Calculated properties

NdDy3 in P63/mmc, no. 194 was studied in r2SCAN+rVV10, where its unit cell volume equals 260.2 Å³ and its number of formula units Z equals 2.
Mn6Al5Si6 in Pmm2, no. 25 was studied in r2SCAN+rVV10, where its unit cell volume equals 210.3 Å³ and its number of atoms in the cell equals 17.
Within PBEsol, TlNi2RhS4 in Fmm2, no. 42 is found to have a conventional cell volume (32 atoms) of 705.6 Å³.
Within r²SCAN, ordered Cd0.25Zn0.75S0.25Se0.75 in Cm, no. 8 is found to have a unit cell volume (16 atoms) of 372.5 Å³.
Within r²SCAN, In31MoO32 in P4mm, no. 99 is found to have a unit cell volume (64 atoms) of 1164 Å³.
Within SCAN, Sc4Au4Sn3Ge in P-43m is found to have a conventional cell volume of 257.3 Å³ and a number of formula units Z of 1.
Zn3Al3Si2TaO14 in P321, no. 150 was studied in r2SCAN-L, where its cell volume (Z = 1) equals 246.2 Å³.
Ga2AlB3N2P4 in Cm, no. 8 was studied in r²SCAN, where its volume of the unit cell equals 316.1 Å³ and its number of atoms in the cell equals 24.
Within PBEsol, TiNiSi4 in R-3m, no. 166 is found to have a cell volume V (hexagonal axes, 18 atoms) of 260.0 Å³.
Within PET-OMat-S (machine-learned potential), In2Ga3AlN6 in Cm, no. 8 is found to have a unit cell volume of 308.5 Å³, a number of atoms in the cell of 24 and a volume per atom of 12.85 Å³.
MoCo2B4 in Immm was studied in LDA, where its unit cell volume equals 110.1 Å³ and its number of formula units Z equals 2.
CoTe5 in Cmmm, no. 65 was studied in r²SCAN, where its unit-cell volume equals 358.1 Å³, its number of formula units Z equals 2 and its volume per atom equals 29.84 Å³.
LiScSi in F-43m, no. 216 was studied in PBE, where its volume of the unit cell (Z = 4) equals 245.9 Å³.
SnCu2Zn3O6 in P31m, no. 157 was studied in MACE-MPA-0 (machine-learned potential), where its unit cell volume (Z = 1) equals 156.6 Å³.
Within PBEsol, LiLuOF2 in Pbcm, no. 57 is found to have a unit cell volume of 229.4 Å³ and a number of formula units Z of 4.
PbBi in P4/mmm was studied in PBEsol, where its volume of the unit cell equals 60.86 Å³, its number of atoms in the cell equals 2 and its volume per atom equals 30.43 Å³.